Computed values

| Formula | Symmetry | Theory | Compression modulus [GPa] |
|---|---|---|---|
| CaCuP | P63/mmc, #194 | r2SCAN | 80 |
| Sr2RhAs | Amm2 | r²SCAN+rVV10 | 48 |
| LiScNiSi | F-43m, #216 | PBEsol | 120 |
| Ni5GeSe2 | I4/mmm | r²SCAN+rVV10 | 62 |